With vdW-DF2, we obtain for Rb3AuI2 (Immm) a unit cell volume of 588.9 Å³ and a number of formula units Z of 2.